- InNi2Pd (#123), (001) biaxial strain, ε = +1%: DFT (r2SCAN) lattice parameter along the a axis 3.883 Å, c-axis length 3.707 Å, density ρ 10.06 g/cm3, mean nearest-neighbour (NN) spacing 2.684 Å, shortest In–neighbor distance in the first coordination shell 2.684 Å, longest center-to-vertex distance in the In coordination polyhedron 2.745 Å
- GaPt3 (#69): DFT (r2SCAN) lattice parameter along the a axis 5.651 Å, length of lattice vector b 5.643 Å, c-axis length 7.561 Å, density ρ 18.04 g/cm3, mean nearest-neighbour (NN) spacing 2.749 Å, average distance from Ga to its 12 nearest neighbors 2.774 Å
- Sn5GeSi4C2 (Cm): DFT (r2SCAN) lattice parameter along the a axis 6.871 Å, length of lattice vector b 11.76 Å, c-axis length 6.870 Å, density ρ 5.097 g/cm3, mean nearest-neighbour (NN) spacing 2.178 Å, angle β between the conventional lattice vectors a and c 109.6 °
- Ni5Fe (#12): DFT (PBEsol) lattice parameter along the a axis 10.71 Å, length of lattice vector b 2.459 Å, c-axis length 4.924 Å, density ρ 9.191 g/cm3, mean nearest-neighbour (NN) spacing 2.447 Å, angle β between the conventional lattice vectors a and c 103.3 °